Crystal	Space group	Theory	Mean Sn–neighbor distance (4 nearest neighbors) [Å]
SnGe₇Si₄	P1	DFT-r2SCAN	2.589